First-principles data

r2SCAN meta-GGA gives monoclinic K2O6PtTl2 (space group C2/m) a hole mass (along b) of 1.4 m_e, a hole mass (at 4° from a) of 3.2 m_e and a hole mass (at 4° from the normal to the ab plane) of 12 m_e.
r2SCAN meta-GGA predicts that MgCrO4 (space group Cmcm) has a hole mass (along a) of 1.2 m_e, a hole mass (along b) of 2.6 m_e and a hole mass (along c) of 8.7 m_e.
r²SCAN+U predicts that tetragonal Ba2Cr2F11K (space group I4/mmm) has a hole mass (in the ab plane) of 23 m_e.
r2SCAN meta-GGA gives α-NaFeO2-type HfN2Sr (space group R-3m) a hole mass (in the ab plane) of 0.42 m_e and a hole mass (along c) of 1.1 m_e.